Computed values

Crystal	Space group	Theory	Result
tetragonal ordered Ba$_{0.5}$Sr$_{0.5}$O	#123	SevenNet-l3i5 (machine-learned potential)	volume of the unit cell 80.24 Å³; number of atoms in the cell 4
rhombohedral Mg$_{3}$Na$_{2}$Cl$_{8}$	#166	r²SCAN	volume of the unit cell (hexagonal axes, 39 atoms) 913.8 Å³; volume per atom 23.43 Å³
tetragonal FeCs$_{2}$F$_{5}$	#123	PBEsol	volume of the unit cell (8 atoms) 170.8 Å³; volume per atom 21.35 Å³
B2 W$_{0.5}$Mo$_{0.5}$	-	PBE	volume of the unit cell (2 atoms) 31.90 Å³